Computed values

At the DFT (PBEsol) level, intermetallic ThCoAl₄ (space group Cmcm, No. 63) shows a unit cell volume of 422.5 Å³, a number of atoms in the cell of 24 and a volume per atom of 17.60 Å³.
According to DFT (PBE), HfGe₂N₄ (space group Pm, No. 6) has a unit cell volume (14 atoms) of 196.9 Å³ and a volume per atom of 14.06 Å³.
At the HSE12s level, La₄Ag₂O (lanthanum silver oxide) (space group I4/mmm, No. 139) shows a unit cell volume (Z = 2) of 390.1 Å³.
At the DFT (PBE) level, WGeSi (space group Cmmm) shows a unit cell volume of 174.7 Å³, a number of formula units Z of 4 and a volume per atom of 14.56 Å³.
At the PBE+D3(BJ) level, Ca₂CdSnH₈ (calcium cadmium tin hydride) (space group P4mm, No. 99) shows a unit cell volume of 144.7 Å³ and a number of formula units Z of 1.
According to r2SCAN+rVV10, BaAu2 (space group Fm-3m) has a unit cell volume of 415.2 Å³, a number of atoms in the cell of 12 and a volume per atom of 34.60 Å³.
According to DFT (r2SCAN), CsTlSe (cesium thallium selenide) (space group P6₃mc, No. 186) has a unit cell volume of 244.4 Å³ and a number of formula units Z of 2.
According to DFT (PBEsol), LaZn2GaGe (space group Imm2) has a unit cell volume (Z = 2) of 190.5 Å³ and a volume per atom of 19.05 Å³.
At the DFT (r2SCAN) level, rock-salt HfC (space group Fm-3m, No. 225) shows a unit cell volume of 99.50 Å³ and a number of atoms in the cell of 8.
According to DFT (LDA), SrMn₂P₂ (strontium manganese phosphide) (space group P-3m1, No. 164) (remark: doubtful) has a unit cell volume of 83.76 Å³ and a number of atoms in the cell of 5.
According to hybrid DFT (HSE06), KIrTe₂ (potassium iridium telluride) (space group P-3m1, No. 164) has a unit cell volume (4 atoms) of 112.4 Å³ and a volume per atom of 28.11 Å³.
According to DFT (r2SCAN), fluorite-type PtSn2 (space group Fm-3m) has a unit cell volume of 271.7 Å³ and a number of formula units Z of 4.
At the DFT (r2SCAN) level, ordered GeSe₀.₅S₀.₅ (space group Pmc2₁, No. 26) shows a unit cell volume (8 atoms) of 187.6 Å³.
According to DFT (PBE), Sc11IrCo3 (space group Fm-3m) has a unit cell volume of 2326 Å³ and a number of atoms in the cell of 120.
At the DFT (r2SCAN) level, Nb2TaV3 (space group R-3m) shows a unit cell volume (hexagonal axes) of 288.3 Å³ and a number of atoms in the cell of 18.
According to PET-OMat-S (machine-learned potential), B3P2As (space group P3m1) has a unit cell volume of 74.91 Å³ and a number of atoms in the cell of 6.
According to PET-OMat-S (machine-learned potential), In₆AlSb₂As₅ (space group Cm, No. 8) has a unit cell volume (Z = 2) of 852.3 Å³ and a volume per atom of 30.44 Å³.
According to r2SCAN+rVV10, Na(HF)2F·H2O (space group C2221) has a unit cell volume (72 atoms) of 706.3 Å³.
At the DFT (PBEsol) level, ZrN (space group P-62m) shows a unit cell volume (Z = 3) of 77.43 Å³.
At the PET-OMat-S (machine-learned potential) level, Mn₄GaC₂As (space group P-6m2, No. 187) shows a unit cell volume (Z = 1) of 90.81 Å³.
According to vdW-DF-cx, LuScSi₂O₇ (space group C2, No. 5) has a unit cell volume (Z = 2) of 264.0 Å³.
At the PET-OMat-S (machine-learned potential) level, SrRhAs (strontium rhodium arsenide) (space group P6₃/mmc, No. 194) shows a unit cell volume (Z = 2) of 142.7 Å³.
According to DFT (PBEsol), TiPtSi2 (space group Pmn21) has a unit cell volume of 121.0 Å³ and a number of atoms in the cell of 8.
According to PBE+D3(BJ), WReS₄ (tungsten rhenium sulfide) (space group P-6m2, No. 187) has a unit cell volume of 102.7 Å³ and a number of formula units Z of 1.
At the hybrid DFT (HSE06) level, Ca₂PtNi₃P₄ (calcium platinum nickel phosphide) (space group P-4m2, No. 115) shows a unit cell volume of 148.7 Å³ and a number of formula units Z of 1.
At the r2SCAN+U level, GdFeO₄ (gadolinium iron oxide) (space group I4₁/amd, No. 141) shows a unit cell volume (24 atoms) of 326.6 Å³ and a volume per atom of 13.61 Å³.
According to SOGGA, CoIrPd6Zn8 (space group I4/mmm) has a unit cell volume of 424.0 Å³ and a number of formula units Z of 2.
According to hybrid DFT (HSE06), intermetallic ScPt₆In (space group P4/mmm, No. 123) has a unit cell volume (Z = 1) of 126.9 Å³.
At the hybrid DFT (HSE06) level, AgAlSeS (space group I212121) shows a unit cell volume (Z = 4) of 368.5 Å³.
According to DFT (PBEsol), LaY₂O₄I (space group P4/mmm, No. 123) has a unit cell volume of 148.2 Å³ and a number of atoms in the cell of 8.
According to MACE-MPA-0 (machine-learned potential), BeCd₃S₄ (beryllium cadmium sulfide) (space group I-42m, No. 121) has a unit cell volume (16 atoms) of 359.9 Å³.
At the r2SCAN+rVV10 level, NaAuSe (sodium gold selenide) (space group Pmma, No. 51) shows a unit cell volume of 151.4 Å³, a number of formula units Z of 2 and a volume per atom of 25.23 Å³.